DFT results

TiCoSb(110)/BeS(110) heterointerface by r2SCAN+rVV10 with HSE06 band edges -> ΔEv (TiCoSb relative to BeS) 1.68 eV, ΔEc (TiCoSb relative to BeS) -0.998 eV
Ca4AsSe2Cl in #139 by r2SCAN -> computed direct gap Eg,dir 1.825 eV